DFT results

Formula; Symmetry; System; Theory; Remark; Result
(1 1 0)-oriented MgYPdAu surface; F-43m, No. 216; t_film = 7.2 Å; r²SCAN; -; theoretical band gap 0.00 eV
CaNiOs2O8; Cmmm; -; r2SCAN+U; -; states at Fermi level with spin-orbit coupling 0.28 per eV per atom
Rb2PuSi3O9; P63/m; -; r2SCAN+U; -; net magnetic moment 0.27 μB/atom
ordered Al0.5Ga0.5N; Cmmm, No. 65; -; vdW-DF3-opt2; -; formation energy -1.03 eV/atom
Ti5WRu6; Immm, No. 71; -; r²SCAN; -; mean interband ε2 from 800 to 2500 nm 32
TaAu2; I4/mmm, No. 139; -; TM; -; "density of states within about 0.2 eV of the Fermi level 0.686 states/eV per atom; mean Fermi velocity 3.830 10⁵ m/s"
Sc4V2In3N3; C2/c, No. 15; -; r²SCAN; -; "mean Bader basin volume (Sc) 10.4 Å³; mean Bader basin volume (V) 12.2 Å³; mean Bader basin volume (In) 27.9 Å³; mean Bader basin volume (N) 13.2 Å³"
Mn3Fe2Pt; P3m1, No. 156; -; r²SCAN; not the ground state; formation energy 0.03 eV/atom
Sc2N; P63mc; -; PET-MAD-S 1.6 (machine-learned potential); -; lowest optical phonon at the zone centre (negative if imaginary) 63.54 cm⁻¹
Ca2ZnF6; P21/c, No. 14; -; r²SCAN; -; "electron Frohlich coupling 4.03; electron polaron binding 222 meV; electron polaron mass 1.5 m_e; hole Frohlich coupling 26.5; mean longitudinal polar phonon 52 meV"
SrMgP2O7; P21/c; -; r²SCAN; -; "rms displacement at 298 K (Sr, a) 0.079 Å; rms displacement at 298 K (Sr, b) 0.085 Å; rms displacement at 298 K (Sr, c) 0.095 Å; rms displacement at 298 K (Mg, a) 0.085 Å; rms displacement at 298 K (Mg, b) 0.077 Å; rms displacement at 298 K (Mg, c) 0.082 Å"
La5AuIn2; Pbam, No. 55; -; r²SCAN; -; "unscreened plasma energy of free electrons 1.87 eV; least unscreened plasma energy over polarisations 1.70 eV; lowest plasmon 11.31 eV; plasmonic quality −ε1/ε2 at 633 nm 0.36; sunlight absorbed by an opaque piece 39 %; daylight through a 10 nm film 28 %"